Simulation summary

## PKU-5 (Al4B6O15), holes
r²SCAN+SOC results
highest power factor over relaxation time (300 K): 11 ×10¹⁰ W/(m K² s)
highest power factor over relaxation time (600 K): 15 ×10¹⁰ W/(m K² s)
highest power factor over relaxation time (900 K): 15 ×10¹⁰ W/(m K² s)

## CdSnAsP in No. 9, electrons
r²SCAN+SOC results
remark: The undoped crystal's own electrons and holes change the coefficient by 10 μV/K or more up to 10¹⁸ per cm³ at 900 K, and the second set's often at heavier doping and lower temperature too. Those values hang on the gap, and on giving electrons and holes the same relaxation time. r2SCAN usually makes a gap too narrow. HSE06 gives these bands a gap of 0.74 eV
highest power factor over relaxation time (300 K): 0.75 ×10¹⁰ W/(m K² s)
highest power factor over relaxation time (600 K): 2.1 ×10¹⁰ W/(m K² s)
highest power factor over relaxation time (900 K): 5.4 ×10¹⁰ W/(m K² s)

## NaBC6H3F5 in P21, electrons
r²SCAN+SOC results
highest power factor over relaxation time (300 K): 3.4 ×10¹⁰ W/(m K² s)
highest power factor over relaxation time (600 K): 8.0 ×10¹⁰ W/(m K² s)
highest power factor over relaxation time (900 K): 12 ×10¹⁰ W/(m K² s)

## GaAlO2 in No. 166, holes
HSE06+SOC results
highest power factor over relaxation time (300 K): 17 ×10¹⁰ W/(m K² s)
highest power factor over relaxation time (600 K): 24 ×10¹⁰ W/(m K² s)
highest power factor over relaxation time (900 K): 25 ×10¹⁰ W/(m K² s)

## Ca4Ta6O19 in No. 197, electrons
HSE06+SOC results
highest power factor over relaxation time (300 K): 3.3 ×10¹⁰ W/(m K² s)
highest power factor over relaxation time (600 K): 8.8 ×10¹⁰ W/(m K² s)
highest power factor over relaxation time (900 K): 15 ×10¹⁰ W/(m K² s)

## kotoite-type Cd3(BO3)2, electrons
HSE06+SOC results
highest power factor over relaxation time (300 K): 2.6 ×10¹⁰ W/(m K² s)
highest power factor over relaxation time (600 K): 7.2 ×10¹⁰ W/(m K² s)
highest power factor over relaxation time (900 K): 13 ×10¹⁰ W/(m K² s)

## Ti3TeO8 in No. 1, holes
HSE06+SOC results
remark: The holes are so heavy that they may hop rather than move in bands, which the calculation assumes
highest power factor over relaxation time (300 K): 9.2 ×10¹⁰ W/(m K² s)
highest power factor over relaxation time (600 K): 9.1 ×10¹⁰ W/(m K² s)
highest power factor over relaxation time (900 K): 7.6 ×10¹⁰ W/(m K² s)

## rhombohedral Al4C3 in R-3m, holes
r²SCAN+SOC results
highest power factor over relaxation time (300 K): 16 ×10¹⁰ W/(m K² s)
highest power factor over relaxation time (600 K): 34 ×10¹⁰ W/(m K² s)
highest power factor over relaxation time (900 K): 51 ×10¹⁰ W/(m K² s)

## Mg5TeSe4 in No. 119, electrons
r²SCAN+SOC results
highest power factor over relaxation time (with a coefficient of at least 100 microvolt per K, 900 K): 8.8 ×10¹⁰ W/(m K² s)

## CaTiO3 in No. 74, electrons
r²SCAN+SOC results
highest power factor over relaxation time (300 K): 23 ×10¹⁰ W/(m K² s)
highest power factor over relaxation time (600 K): 64 ×10¹⁰ W/(m K² s)
highest power factor over relaxation time (900 K): 100 ×10¹⁰ W/(m K² s)

## Dy2B4C in No. 71, electrons
r²SCAN+SOC results
remark: The undoped crystal's own electrons and holes change the coefficient by 10 μV/K or more up to 10²¹ per cm³ at 300 K, up to 10²¹ at 600 K and up to 10²¹ at 900 K, and the second set's often at heavier doping and lower temperature too. Those values hang on the overlap, and on giving electrons and holes the same relaxation time. r2SCAN can close a real gap
highest power factor over relaxation time (300 K): 0.66 ×10¹⁰ W/(m K² s)
highest power factor over relaxation time (600 K): 1.9 ×10¹⁰ W/(m K² s)
highest power factor over relaxation time (900 K): 3.0 ×10¹⁰ W/(m K² s)

## SrCu2SiSe4 in No. 23, holes
r²SCAN+SOC results
remark: The undoped crystal's own electrons and holes change the coefficient by 10 μV/K or more up to 10¹⁸ per cm³ at 900 K, and the second set's often at heavier doping and lower temperature too. Those values hang on the gap, and on giving electrons and holes the same relaxation time. r2SCAN usually makes a gap too narrow. HSE06 gives these bands a gap of 1.31 eV
highest power factor over relaxation time (300 K): 2.8 ×10¹⁰ W/(m K² s)
highest power factor over relaxation time (600 K): 7.5 ×10¹⁰ W/(m K² s)
highest power factor over relaxation time (900 K): 13 ×10¹⁰ W/(m K² s)

## La3AuO6 in No. 10, electrons
HSE06+SOC results
highest power factor over relaxation time (300 K): 6.5 ×10¹⁰ W/(m K² s)
highest power factor over relaxation time (600 K): 16 ×10¹⁰ W/(m K² s)
highest power factor over relaxation time (900 K): 25 ×10¹⁰ W/(m K² s)

## Ga4SnO8 in No. 12, electrons
r²SCAN+SOC results
highest power factor over relaxation time (300 K): 2.2 ×10¹⁰ W/(m K² s)
highest power factor over relaxation time (600 K): 6.0 ×10¹⁰ W/(m K² s)
highest power factor over relaxation time (900 K): 11 ×10¹⁰ W/(m K² s)

## CaMoO4 in No. 141, electrons
r²SCAN+SOC results
highest power factor over relaxation time (300 K): 4.4 ×10¹⁰ W/(m K² s)
highest power factor over relaxation time (600 K): 12 ×10¹⁰ W/(m K² s)
highest power factor over relaxation time (900 K): 18 ×10¹⁰ W/(m K² s)

## PbS3 in No. 11, holes
HSE06+SOC results
highest power factor over relaxation time (with a coefficient of at least 100 microvolt per K, 300 K): 3.6 ×10¹⁰ W/(m K² s)
highest power factor over relaxation time (with a coefficient of at least 100 microvolt per K, 600 K): 9.1 ×10¹⁰ W/(m K² s)
highest power factor over relaxation time (with a coefficient of at least 100 microvolt per K, 900 K): 19 ×10¹⁰ W/(m K² s)

## Li2CdSiO4 in Pmn21, electrons
HSE06+SOC results
highest power factor over relaxation time (300 K): 2.8 ×10¹⁰ W/(m K² s)
highest power factor over relaxation time (600 K): 7.7 ×10¹⁰ W/(m K² s)
highest power factor over relaxation time (900 K): 14 ×10¹⁰ W/(m K² s)

## brownmillerite-type Sr2In2O5, electrons
r²SCAN+SOC results
highest power factor over relaxation time (300 K): 2.3 ×10¹⁰ W/(m K² s)
highest power factor over relaxation time (600 K): 6.4 ×10¹⁰ W/(m K² s)
highest power factor over relaxation time (900 K): 11 ×10¹⁰ W/(m K² s)

## Li2(BF4)F in No. 141, holes
r²SCAN+SOC results
remark: The holes are so heavy that they may hop rather than move in bands, which the calculation assumes
highest power factor over relaxation time (300 K): 5.5 ×10¹⁰ W/(m K² s)
highest power factor over relaxation time (600 K): 4.9 ×10¹⁰ W/(m K² s)
highest power factor over relaxation time (900 K): 4.5 ×10¹⁰ W/(m K² s)

## cubic AlF3, holes
r²SCAN+SOC results
highest power factor over relaxation time (300 K): 40 ×10¹⁰ W/(m K² s)
highest power factor over relaxation time (600 K): 64 ×10¹⁰ W/(m K² s)
highest power factor over relaxation time (900 K): 78 ×10¹⁰ W/(m K² s)

## InGeO3 in P-31m, holes
r²SCAN+SOC results
highest power factor over relaxation time (300 K): 13 ×10¹⁰ W/(m K² s)
highest power factor over relaxation time (600 K): 39 ×10¹⁰ W/(m K² s)
highest power factor over relaxation time (900 K): 59 ×10¹⁰ W/(m K² s)

## Hf3Pd4As4 in No. 6, electrons
HSE06+SOC results
highest power factor over relaxation time (300 K): 0.63 ×10¹⁰ W/(m K² s)
highest power factor over relaxation time (600 K): 2.4 ×10¹⁰ W/(m K² s)
highest power factor over relaxation time (900 K): 4.5 ×10¹⁰ W/(m K² s)

## scheelite-type HfSiO4, holes
r²SCAN+SOC results
highest power factor over relaxation time (300 K): 22 ×10¹⁰ W/(m K² s)
highest power factor over relaxation time (600 K): 43 ×10¹⁰ W/(m K² s)
highest power factor over relaxation time (900 K): 49 ×10¹⁰ W/(m K² s)

## Mg3Ga2Se6 in No. 146, electrons
HSE06+SOC results
highest power factor over relaxation time (300 K): 2.0 ×10¹⁰ W/(m K² s)
highest power factor over relaxation time (600 K): 5.2 ×10¹⁰ W/(m K² s)
highest power factor over relaxation time (900 K): 9.0 ×10¹⁰ W/(m K² s)